[r2SCAN+U] NaMoF6 in No. 12: volume of the conventional unit cell (16 atoms) = 265.4 Å³, volume per atom = 16.59 Å³
[HSE] AgIr7 in No. 123: unit cell volume = 115.2 Å³, number of formula units Z = 1, volume per atom = 14.40 Å³
[rev-vdW-DF2] InGa3 in Pm-3m: volume of the conventional unit cell (4 atoms) = 84.00 Å³, volume per atom = 21.00 Å³
[GGA-PBEsol] Cs6TaNbPo8 in No. 215: conventional cell volume = 774.4 Å³, number of formula units Z = 1, volume per atom = 48.40 Å³
[r²SCAN] HfCoNiGa in No. 216: unit cell volume (Z = 4) = 220.7 Å³
[r²SCAN] Sr4CdInSi2 in No. 25: unit cell volume (Z = 1) = 255.8 Å³
[r2SCAN+U] ZnNi3O4 in No. 65: conventional cell volume = 148.8 Å³, number of atoms in the cell = 16
[SevenNet-0 (machine-learned potential)] Ta4O5S5 in No. 2: cell volume = 328.8 Å³, number of atoms in the cell = 14
[r²SCAN] zinc-blende GaBi: unit-cell volume (8 atoms) = 256.5 Å³
[PET-OMat-S (machine-learned potential)] V2OF4 in No. 15: unit cell volume (28 atoms) = 350.7 Å³, volume per atom = 12.52 Å³
[r²SCAN] ScSO in Cmce: cell volume V = 337.6 Å³, number of atoms in the cell = 24
[r2SCAN+U+rVV10] KZnMnBr5 in No. 15: cell volume (Z = 4) = 954.6 Å³, volume per atom = 29.83 Å³
[GGA-PBE] LiFe3O5 in No. 4: unit cell volume = 237.4 Å³, number of atoms in the cell = 18
[PET-MAD-S 1.6 (machine-learned potential)] Pd2Cd in No. 194: conventional cell volume (24 atoms) = 411.5 Å³
[HSE] FrRbK2Br4 in No. 10: conventional cell volume (8 atoms) = 337.5 Å³, volume per atom = 42.19 Å³
[r²SCAN] CaIrCuGe2 in No. 119: unit-cell volume = 177.2 Å³, number of formula units Z = 2, volume per atom = 17.72 Å³